{"compound": "LuInSe2", "space_group": "R-3m", "method": "r2SCAN+rVV10", "volume of the conventional unit cell (hexagonal axes, Z = 3) [Å³]": 322.8}
{"compound": "Sm2WN4", "space_group": "Fddd", "method": "r2SCAN", "volume of the conventional unit cell (56 atoms) [Å³]": 884.2}